Simulation summary

compound & space group & case & functional & remark & result \\
\hline
tetragonal Ga₂GeS & I-42d & - & r²SCAN with spin–orbit coupling & - & VB split-off energy 0.15 eV; SOC-induced valence-band spin splitting 29 meV; VB spin-splitting coefficient α 0.28 eV Å; spin-splitting energy ΔE (CB) 0.00 meV \\
tetragonal CdRb₂GeTe₄ & I-42m & - & evGW0@PBEsol & - & computed bandgap 1.90 eV \\
trigonal PtNiO₄ & P-3m1 & 4/4 SL & r²SCAN+rVV10 & - & computed bandgap 0.32 eV \\
Mg3FeSi2O8 & Pmc21 & - & r²SCAN+U & - & computed smallest direct gap 3.21 eV \\
Sr2AgHgSnSb & P3m1 & - & r²SCAN+rVV10 & - & incompressibility 43 GPa \\
monoclinic Cd₂CuCl₆ & C2/m & - & r²SCAN+rVV10 & - & hole mass along the b-axis 0.74 m₀; hole effective mass along the a axis 3.0 m₀ \\
Hf5C4N & I4/m & (110) surface, 10.3 Å film & r²SCAN+SOC & - & DOS near EF (about ±0.2 eV) 0.144 states/eV per atom \\
triclinic Hf₂Ag₃F₁₄ & P-1 & - & r²SCAN shifted to the HSE06 gap & - & long-wavelength refractive index 1.75; clamped-ion dielectric permittivity ε(∞) 3.05; real part of the complex refractive index at 589 nm 1.87; static electronic birefringence 0.387; birefringence at a wavelength of 589 nm 0.594; νd 5.5 \\
hexagonal V₅Ge₃ & P6₃/mcm & - & r²SCAN+rVV10 & the magnetic order is undecided & largest site-resolved magnetic moment 1.41 Bohr magnetons; magnetization 0.16 T; magnitude of the spin polarisation P at the Fermi energy 18 % \\
rhombohedral TaFrF₆ & R-3 & - & r²SCAN shifted to the HSE06 gap with spin–orbit coupling & - & direct absorption onset at α = 1 μm⁻¹ 8.17 eV; computed offset of the absorption onset above the band gap 0.08 eV; direct absorption onset at α = 10 μm⁻¹ 8.21 eV; 589 nm absorption coefficient due to k-conserving transitions 0.00 per μm; photovoltaic efficiency limit of a 0.5 μm film from direct optical transitions 0.0 % \\
orthorhombic GaMg₂La₃ & Cmmm & - & r2SCAN & - & width of the hyperbolic region 0.00 eV; mean imaginary part of the interband dielectric function from 800 to 2500 nm 36 \\
tetragonal PdMoZrHf & P4mm & - & r2SCAN & - & unscreened Drude plasma frequency ħω_p 4.49 eV; lowest unscreened intraband plasma energy over electric-field directions 4.11 eV; energy of the lowest plasmon mode 12.48 eV; total solar absorptance of an opaque surface 40 %; daylight transmission at 10 nm thickness 20 %; width of the hyperbolic region 0.00 eV \\